DFT results

Rb₂YNpSe₄ [#10] by HSE06 hybrid DFT → calculated band gap Eg 1.6 eV